Computed values

When RbScAu₂Sb₂ in P3̄m1, trigonal is calculated with r²SCAN+rVV10, the minimum gold–antimony bond distance d_min is 2.71 Å, the minimum scandium–gold bond distance d_min is 2.96 Å and the minimum rubidium–antimony bond distance d_min is 3.67 Å.
When HfZrMnSi₂ in C2/m, monoclinic is calculated with r2SCAN, the minimum manganese–silicon bond distance d_min is 2.34 Å, the NN Si–Si separation is 2.37 Å, the minimum hafnium–silicon bond distance d_min is 2.71 Å and the minimum zirconium–silicon bond distance d_min is 2.75 Å.
When ordered Mg₂Sn₀.₅Ge₀.₅ in R3̄m, rhombohedral is calculated with r2SCAN, the minimum magnesium–germanium bond distance d_min is 2.76 Å and the minimum magnesium–tin bond distance d_min is 2.87 Å.
When HfMnAu₆ in C2/m, monoclinic is calculated with r2SCAN, the NN Au–Au separation is 2.88 Å, the minimum manganese–gold bond distance d_min is 2.88 Å and the minimum hafnium–gold bond distance d_min is 2.90 Å.
When Rb₂ReI₂Br₄ in I4/m, tetragonal is calculated with r²SCAN+rVV10, the minimum rhenium–bromine bond distance d_min is 2.52 Å, the minimum rhenium–iodine bond distance d_min is 2.74 Å and the minimum rubidium–bromine bond distance d_min is 3.63 Å.
When ordered SrMg₂Ga₁.₅Al₀.₅ in P4̄m2, tetragonal is calculated with r2SCAN, the minimum magnesium–gallium bond distance d_min is 2.70 Å, the minimum magnesium–aluminum bond distance d_min is 2.80 Å and the minimum strontium–gallium bond distance d_min is 3.47 Å.
We ran r2SCAN on RuRh4 in I4/m and found that its NN Rh–Rh separation is 2.66 Å and its minimum ruthenium–rhodium bond distance d_min is 2.68 Å.
We ran r2SCAN on Hf₃PdPt₁₂ in P4/mmm, tetragonal and found that its minimum hafnium–platinum bond distance d_min is 2.76 Å, its minimum palladium–platinum bond distance d_min is 2.82 Å and its NN Pt–Pt separation is 2.82 Å.
We ran r2SCAN on TaMnGaC in P6₃mc, hexagonal and found that its minimum manganese–carbon bond distance d_min is 2.09 Å, its minimum tantalum–carbon bond distance d_min is 2.14 Å and its minimum manganese–gallium bond distance d_min is 2.65 Å.
We ran r²SCAN+rVV10 on RbAcSn₂Cl₈ in P1̄, triclinic and found that its minimum tin–chlorine bond distance d_min is 2.53 Å, its minimum actinium–chlorine bond distance d_min is 2.87 Å and its minimum rubidium–chlorine bond distance d_min is 3.24 Å.
When ErMn₂Ge₂ in I4/mmm, tetragonal is calculated with r2SCAN, the NN Ge–Ge separation is 2.49 Å, the minimum manganese–germanium bond distance d_min is 2.50 Å and the minimum erbium–germanium bond distance d_min is 3.12 Å.
We ran r2SCAN on Fe₄CoIr₅ in Pmmm, orthorhombic and found that its minimum iron–iridium bond distance d_min is 2.58 Å and its minimum cobalt–iridium bond distance d_min is 2.59 Å.
When Sr₂Pd₃AuGa₄ in P4̄m2, tetragonal is calculated with r2SCAN, the minimum palladium–gallium bond distance d_min is 2.53 Å, the minimum gold–gallium bond distance d_min is 2.58 Å and the minimum strontium–palladium bond distance d_min is 3.36 Å.
We ran r2SCAN on Co₂VGe in Fm3̄m, cubic and found that its minimum cobalt–germanium bond distance d_min is 2.48 Å and its minimum cobalt–vanadium bond distance d_min is 2.48 Å.
We ran r2SCAN on Mn₃Fe₉Co in P1, triclinic and found that its NN Fe–Fe separation is 2.42 Å, its minimum iron–cobalt bond distance d_min is 2.43 Å and its NN Mn–Mn separation is 2.51 Å.
We ran r2SCAN on Ti₃AgC in Pm3̄m, cubic and found that its minimum titanium–carbon bond distance d_min is 2.09 Å and its minimum titanium–silver bond distance d_min is 2.96 Å.
We ran r2SCAN on La₆Ir₂PtAu₃ in C2/m, monoclinic and found that its minimum lanthanum–iridium bond distance d_min is 2.90 Å, its minimum lanthanum–platinum bond distance d_min is 2.98 Å and its minimum lanthanum–gold bond distance d_min is 3.13 Å.
We ran r²SCAN+rVV10 on RbEuHgSe₃ in Cmcm, orthorhombic and found that its minimum mercury–selenium bond distance d_min is 2.60 Å, its minimum europium–selenium bond distance d_min is 2.96 Å and its minimum rubidium–selenium bond distance d_min is 3.42 Å.
When Mn2IrSi in F-43m is calculated with r2SCAN, the minimum manganese–iridium bond distance d_min is 2.58 Å, the NN Mn–Mn separation is 2.58 Å and the minimum manganese–silicon bond distance d_min is 2.58 Å.
When Cs₃Sc₂CrSe₆ in C2/m, monoclinic is calculated with r²SCAN+rVV10, the minimum chromium–selenium bond distance d_min is 2.62 Å, the minimum scandium–selenium bond distance d_min is 2.73 Å and the minimum cesium–selenium bond distance d_min is 3.49 Å.
When La₂AgSi₂ in P4/mbm, tetragonal is calculated with r2SCAN, the NN Si–Si separation is 2.39 Å, the minimum silver–silicon bond distance d_min is 2.97 Å and the minimum lanthanum–silicon bond distance d_min is 3.12 Å.
When YZrTaN₃ in P2₁/m, monoclinic is calculated with r2SCAN, the minimum tantalum–nitrogen bond distance d_min is 2.15 Å, the minimum zirconium–nitrogen bond distance d_min is 2.24 Å and the minimum yttrium–nitrogen bond distance d_min is 2.38 Å.
When Na₂CeCl₅ in Cmcm, orthorhombic is calculated with r²SCAN+U, the minimum cerium–chlorine bond distance d_min is 2.69 Å and the minimum sodium–chlorine bond distance d_min is 2.74 Å.
When Ba₅IrAu₂ in C2/c, monoclinic is calculated with r2SCAN, the minimum barium–iridium bond distance d_min is 3.03 Å and the minimum barium–gold bond distance d_min is 3.28 Å.